Within DFT-r2SCAN, Y2RhAu (space group Amm2) is found to have a ΔE_hull of 22 meV per atom, an E_coh per atom of 5.17 eV per atom, a D(E_F) of 0.61 per eV per atom, a bare Sommerfeld coefficient of 5.80 mJ/(mol K²), a crystal density of 8.85 g/cc and a formation energy with SOC of -0.911 eV per atom.
Within DFT-r2SCAN, TaCoPd (space group Cmcm) is found to have a ΔE_hull of 14 meV per atom, an E_coh per atom of 5.89 eV per atom, a D(E_F) of 0.46 per eV per atom, a bare Sommerfeld coefficient of 3.27 mJ/(mol K²), a crystal density of 13.39 g/cc and a formation energy with SOC of -0.295 eV per atom.
Within DFT-r2SCAN, Er3Cu4Si4 (space group Immm) is found to have a ΔE_hull of 0.0 meV per atom, a D(E_F) of 0.20 per eV per atom, a bare Sommerfeld coefficient of 5.2 mJ/(mol K²) and a crystal density of 8.06 g/cc.
Within r²SCAN+rVV10, Nd2Bi (space group I4/mmm) is found to have a ΔE_hull of 0.0 meV per atom, a D(E_F) of 0.81 per eV per atom, a bare Sommerfeld coefficient of 5.70 mJ/(mol K²), a crystal density of 8.69 g/cc, a net magnetic moment excluding 4f moments of 0.77 μB per formula unit and a formation energy with SOC of -0.842 eV per atom.
LiBa5Nb4O15 (space group R-3m) was studied in DFT-r2SCAN, where its ΔE_hull equals 2 meV per atom, its E_coh per atom equals 6.34 eV per atom, its D(E_F) equals 0.11 per eV per atom, its bare Sommerfeld coefficient equals 6.5 mJ/(mol K²) and its crystal density equals 6.23 g/cc.
V2Al5 (space group P4/mbm) was studied in DFT-r2SCAN, where its ΔE_hull equals 78 meV per atom, its E_coh per atom equals 4.15 eV per atom, its D(E_F) equals 0.30 per eV per atom, its bare Sommerfeld coefficient equals 4.90 mJ/(mol K²) and its crystal density equals 3.50 g/cc.
Fe2Ni3Pt2 (space group C2/m) was studied in DFT-r2SCAN, where its ΔE_hull equals 76 meV per atom, its E_coh per atom equals 5.13 eV per atom, its D(E_F) equals 0.89 per eV per atom, its bare Sommerfeld coefficient equals 14.63 mJ/(mol K²), its crystal density equals 12.87 g/cc and its formation energy with SOC equals -0.176 eV per atom.
Within DFT-r2SCAN, Ti2Ni2Al (space group P42/mnm) is found to have a ΔE_hull of 0.0 meV per atom, an E_coh per atom of 4.98 eV per atom, a D(E_F) of 0.62 per eV per atom, a bare Sommerfeld coefficient of 7.30 mJ/(mol K²) and a crystal density of 5.79 g/cc.
ordered Sc2Sn0.5Si0.5C (space group P-6m2) was studied in DFT-r2SCAN, where its ΔE_hull equals 76 meV per atom, its E_coh per atom equals 5.62 eV per atom, its D(E_F) equals 0.20 per eV per atom, its bare Sommerfeld coefficient equals 1.92 mJ/(mol K²), its crystal density equals 4.20 g/cc and its formation energy with SOC equals -0.711 eV per atom.
ScCo6Ge6 (space group P-62m) was studied in DFT-r2SCAN, where its ΔE_hull equals 31 meV per atom, its E_coh per atom equals 4.49 eV per atom, its D(E_F) equals 0.31 per eV per atom, its bare Sommerfeld coefficient equals 9.6 mJ/(mol K²) and its crystal density equals 8.31 g/cc.
Within DFT-r2SCAN, ZrCuAu2 (space group Pmmn) is found to have a ΔE_hull of 46 meV per atom, an E_coh per atom of 4.55 eV per atom, a D(E_F) of 0.45 per eV per atom, a bare Sommerfeld coefficient of 4.24 mJ/(mol K²), a crystal density of 13.35 g/cc and a formation energy with SOC of -0.467 eV per atom.
Within DFT-r2SCAN, La2Co2Cu (space group Immm) is found to have a ΔE_hull of 89 meV per atom, an E_coh per atom of 4.25 eV per atom, a D(E_F) of 0.50 per eV per atom, a bare Sommerfeld coefficient of 5.85 mJ/(mol K²) and a crystal density of 7.65 g/cc.